Computed values

[DFT-r2SCAN] Ca2RhAu in P4/mmm, tetragonal: states at the Fermi level per eV per atom of its element (Ca 3d) = 0.18, states at the Fermi level per eV per atom of its element (Rh 4d) = 0.21, states at the Fermi level per eV per atom of its element (Au 5d) = 0.020